Calculated properties

Compound  Symmetry  Case  Method  Result
monoclinic BaBON  No. 14  -  HSE  calculated smallest direct band-gap energy Eg,dir 4.05 eV; calculated electronic band gap Eg with SOC included 4.05 eV; ρ 4.96 g/cm3; formation energy ΔEcp relative to the most competing phases -45 meV atom⁻¹
orthorhombic BaZnSn2  No. 63  (001) facet, film 9.5 angstroms in thickness  HSE12s  WF 3.57 eV